Calculated properties

Formula & Symmetry & System & Functional & Remark & Result \\
\hline
strontium palladium germanide (Sr3Pd4Ge4) & Immm & - & DFT-r2SCAN & - & strontium 4d density of states at the Fermi energy per eV per strontium atom 0.34; palladium 4d density of states at the Fermi energy per eV per palladium atom 0.26; germanium 4s density of states at the Fermi energy per eV per germanium atom 0.029; germanium 4p density of states at the Fermi energy per eV per germanium atom 0.56 \\
barium manganese tantalum oxide (Ba3Mn2TaO9) & C2/m & - & r2SCAN+U & - & energy offset ΔE to the next same-spin valence band 0.47 eV \\
yttrium platinum indium germanide (Y3PtIn3Ge2) & P-62m & - & DFT-r2SCAN & - & real part ε1 of the complex permittivity for 633 nm light 9.3; imaginary permittivity ε″ at 633 nm 21 \\
MnSO4 & Pmn2_1 & - & DFT-HSE06 & - & theoretical band gap 6.11 eV \\
AgCuAs2Se4 & Fmm2 & - & r2SCAN+rVV10 & - & EFG tensor eigenvalue Vzz for As 6.75 ×10²¹ V/m²; As quadrupolar asymmetry parameter ηQ 0.02; magnitude of the As quadrupole coupling constant 50.8 MHz; highest pure quadrupole resonance frequency of arsenic 25.4 MHz \\
potassium silver mercury chloride (K2Ag2HgCl6) & C2/m & - & r2SCAN+rVV10 & - & mean Bader basin volume V_Bader of K 20.3 Å^3; mean Bader basin volume V_Bader of Ag 20.7 Å^3; mean Bader basin volume V_Bader of Hg 21.0 Å^3; mean Bader basin volume V_Bader of Cl 29.9 Å^3 \\
Tl5GaF8 & F-43m & - & DFT-r2SCAN & - & E_form -2.13 eV/atom \\
dinickel boride in contact with germanium(110) & - & - & DFT-r2SCAN & - & specific interface energy γi 0.93 J m-2 \\
yttrium zinc tin nitride (Y2ZnSnN4) & Pm & - & DFT-HSE06 & - & theoretical min. direct gap 1.160 eV \\
potassium platinum sulfide (KPt2S3) & R-3m & - & DFT-r2SCAN & - & maximum polar LO phonon wavenumber 334 cm^-1 \\
perovskite SmNiO3 & Pnma & - & r2SCAN+U & 4f levels left out & total magnetic moment μ_tot excluding 4f electrons 1 μB per formula unit; magnetisation excluding the 4f contribution 0.21 T \\
Bi2ScO4F & C2/m & - & DFT-r2SCAN & - & lowest ω_opt(Γ) (< 0 if imaginary) 61.47 cm^-1; average ε∞ 5.468; mean long-wavelength refractive index 2.338 \\
Hf2TeS6 & C2/m & p-type carriers & HSE06+SOC & - & S at carrier concentration 1e+18 cm⁻³ and T = 600 K 688 μV/K; S at carrier concentration 1e+19 cm⁻³ and T = 600 K 489 μV/K; S at carrier concentration 1e+20 cm⁻³ and T = 600 K 292 μV/K; S at carrier concentration 1e+21 cm⁻³ and T = 600 K 103 μV/K \\
palladium copper nitride (PdCu3N) & Pm-3m & - & DFT-r2SCAN & - & electronic DOS in a window of about ±0.2 eV centered on the Fermi energy 0.088 states/eV per atom \\
cesium copper oxide (CsCu3O2) & P-3m1 & - & r2SCAN shifted to the HSE06 gap & - & direct optical absorption onset E_onset at 1 μm⁻¹ 2.94 eV; theoretical onset–gap separation (E_onset − E_gap) 0.15 eV; direct optical absorption onset E_onset at 10 μm⁻¹ 3.44 eV; direct absorption coefficient at 589 nm 0.00 per μm; maximum theoretical PV efficiency for a 0.5-micrometer-thick absorber (direct absorption only) 4.9 % \\
MnNi3Ge2 & P63/mmc & - & DFT-r2SCAN & - & G 57 GPa; E-modulus 152 GPa \\